* TaSi2C3 in Cm, neutral Si vacancy (site 2 of 4), 36-atom cell: PBEsol density of states within about 0.4 eV of the Fermi level 0.179 states/eV per atom